First-principles data

When VInSe4 (space group P2/m, #10) is calculated with GGA-PBE (remark: another spin order may be lower), the total magnetic moment per formula unit is 0.56 μB.
We ran r2SCAN+U on Ti4Sr4O11 (space group Amm2, #38) and found that its net magnetisation is 2.00 μB per formula unit.